Y4Ga2O9 (P21/c), Y vacancy, site 4e at 0.41 0.63 0.06 by r2SCAN with HSE06 band edges (remark: further charges may be stable) => 300 K emission peak width (FWHM) for capture of a CBM electron by the -2 charge state 0.67 eV